Computed values

With r2SCAN+rVV10, we obtain for C4H9Br2NO2Pb2 (P-1) a mean electron mass of 1.40 m_e.
Calculations on TlKS (P3m1, #156) with DFT (LDA) yield a mean electron mass of 0.25 m_e.
Calculations on CaWO4 (Cmc21) with DFT (r2SCAN) yield a mean electron mass of 1.50 m_e.
With rVV10, we obtain for C4H4FN3O (P21/c) (at 4 GPa) (remark: doubtful) a mean electron mass of 3.67 m_e.
Calculations on CdAg₂GeSe₂S₂ (P1, #1) with DFT-PBEsol yield a mean electron mass of 0.07 m_e.
Calculations on C₁₀H₈N₁₄O₁₀ (P1̄, #2) with r2SCAN+rVV10 yield a mean electron mass of 13.00 m_e.
With DFT (r2SCAN), we obtain for RuLi₆N₄ (P4₂/nmc, #137) a mean electron mass of 3.10 m_e.
Calculations on Pa₂Tl₂Se₅ (Cmce, #64) with r2SCAN+rVV10 yield a mean electron mass of 4.10 m_e.
With r2SCAN+U, we obtain for RaMnO2Br (Cmcm) a mean electron mass of 2.40 m_e.
Calculations on Mo₂WSSe₅ (Cm, #8) with BEEF-vdW (remark: doubtful) yield a mean electron mass of 0.76 m_e.
With DFT (LDA), we obtain for CdBa₂O₃ (P3̄m1, #164) a mean electron mass of 0.33 m_e.
Calculations on elemental chlorine (Pbca, #61) (at 4 GPa) with r2SCAN-L yield a mean electron mass of 1.33 m_e.
With r2SCAN+rVV10, we obtain for C12H14Cl4CuF2N2 (P21/c) a mean electron mass of 3.20 m_e.
Calculations on GeH₂SI₂ (Cmc2₁, #36) with r2SCAN+rVV10 yield a mean electron mass of 0.30 m_e.
Calculations on MoNiLi₄O₆ (C2, #5) with r2SCAN+U yield a mean electron mass of 2.40 m_e.
With AM05, we obtain for HgKN₃O₆ (R3, #146) a mean electron mass of 0.41 m_e.
Calculations on UPb₂Cs₃S₆ (C2/m, #12) with r2SCAN+rVV10 yield a mean electron mass of 5.10 m_e.
Calculations on HgPbCa₂Cl₈ (P2/m, #10) with r2SCAN+rVV10 yield a mean electron mass of 1.90 m_e.
Calculations on PdCeCsCl₆ (C2, #5) with r2SCAN+U yield a mean electron mass of 8.20 m_e.
Calculations on AgKTe (P6̄m2, #187) with DFT-PBEsol (remark: doubtful: the gap is so narrow that the bands may be inverted) yield a mean electron mass of 0.06 m_e.
With DFT (r2SCAN), we obtain for TiAuS₂ (P6₃/mmc, #194) a mean electron mass of 1.60 m_e.
With DFT (r2SCAN), we obtain for CuK₄RbAs₂ (R3̄m, #166) a mean electron mass of 0.23 m_e.
Calculations on SrGeSb₂O₈ (C2/m, #12) with DFT-PBEsol yield a mean electron mass of 0.36 m_e.
With DFT (r2SCAN), we obtain for weberite-type NbGd₃O₇ (Cmcm, #63) a mean electron mass of 1.70 m_e.